Calculated properties

Na3Li3Fe2F12 [Ia-3d]; HSE; largest magnitude of the magnetisation integrated over one Fe-centred atomic sphere: 4.14 μ_B
triclinic NiTiO3 [P1]; HSE; largest magnitude of the magnetisation integrated over one Ni-centred atomic sphere: 1.71 μ_B [experiment: NiTiO3 (R-3): ordered moment = 2.3 μB (for Ni, neutron diffraction)]
monoclinic Na2Pr4O2Cl9 [P21/m]; HSE (remark: 4f moments left out); largest magnitude of the magnetisation integrated over one Pr-centred atomic sphere: 0.11 μ_B
Ba3LaIr2O9 [P63/mmc]; HSE; largest magnitude of the magnetisation integrated over one Ir-centred atomic sphere: 0.19 μ_B
Rb2Li2SrF7 [C2/m]; HSE; largest magnitude of the magnetisation integrated over one F-centred atomic sphere: 0.53 μ_B
tetragonal K2MnCl4·2H2O [I-42m]; HSE; largest magnitude of the magnetisation integrated over one Mn-centred atomic sphere: 4.27 μ_B
trigonal Cs3NaSc2Cl9 [P-3m1]; HSE; largest magnitude of the magnetisation integrated over one Sc-centred atomic sphere: 0.33 μ_B
trigonal Fr3KHg2F9 [P-3m1]; HSE; largest magnitude of the magnetisation integrated over one Hg-centred atomic sphere: 0.16 μ_B; largest magnitude of the magnetisation integrated over one F-centred atomic sphere: 0.12 μ_B
monoclinic CoTiF6 [C2/m]; HSE; largest magnitude of the magnetisation integrated over one Co-centred atomic sphere: 2.67 μ_B
LiCd4F10 [C2/m]; HSE; largest magnitude of the magnetisation integrated over one F-centred atomic sphere: 0.48 μ_B
Rb2MoBr5Cl [Fmm2]; HSE; largest magnitude of the magnetisation integrated over one Mo-centred atomic sphere: 1.39 μ_B
orthorhombic CoPa2ZrS5 [Cmc21]; HSE; largest magnitude of the magnetisation integrated over one Co-centred atomic sphere: 1.35 μ_B; largest magnitude of the magnetisation integrated over one Pa-centred atomic sphere: 0.91 μ_B; largest magnitude of the magnetisation integrated over one Zr-centred atomic sphere: 0.19 μ_B
Cu2InF6 [C2/m]; HSE; largest magnitude of the magnetisation integrated over one Cu-centred atomic sphere: 0.44 μ_B
monoclinic SrCo4O8 [C2/m]; HSE; largest magnitude of the magnetisation integrated over one Co-centred atomic sphere: 1.02 μ_B
rhombohedral Zn2MnNpO6 [R-3]; HSE; largest magnitude of the magnetisation integrated over one Mn-centred atomic sphere: 4.14 μ_B; largest magnitude of the magnetisation integrated over one Np-centred atomic sphere: 1.32 μ_B
tetragonal Ba2CeScO6 [I4/m]; HSE; largest magnitude of the magnetisation integrated over one O-centred atomic sphere: 0.24 μ_B